Simulation summary

CdPSe2S, Sb substituting for Se in a sheet, 1 in 12 | HSE06 hybrid DFT | E_vac − E_F 5.31 eV
FeSO4 in Pnma, at 300 K | r²SCAN+U | lattice thermal conductivity along the a axis 2.9 W m⁻¹ K⁻¹ | κ_lat (b axis) 2.3 W m⁻¹ K⁻¹ | c-axis lattice thermal conductivity 2.3 W m⁻¹ K⁻¹
C20H12Cl2HgN2 in P2/c | r²SCAN with spin–orbit coupling | hole-band spin splitting 0.00 meV | valence-band spin-splitting coefficient α 0.00 eV Å | conduction band spin-splitting energy 0.00 meV | coefficient α of the linear-in-k spin splitting in the conduction band 0.00 eV Å
HfZr2FeRh2Al3 in Amm2, #38 | r2SCAN meta-GGA | magnetic moment 0.00 μ_B/atom
Cu5O2(PO4)2 in P-1, #2 | r²SCAN+U | ρ 4.76 g/cc | energy relative to competing phases 10 meV atom⁻¹
K2U(PO4)2 in P-3, #147 | r²SCAN+U | absolute local spin moment on U including SOC 1.61 μ_B | net spin magnetisation including spin-orbit coupling 1.90 μB per formula unit
SiSb in C2/m, #12, (2 0 -1) facet | r²SCAN+D4 | VBM depth below vacuum 4.98 eV
PdInGa3 in P21/m | r2SCAN meta-GGA | Bader volume averaged over Pd sites 19.2 Å^3 | Bader volume averaged over In sites 21.9 Å^3 | Bader volume averaged over Ga sites 16.8 Å^3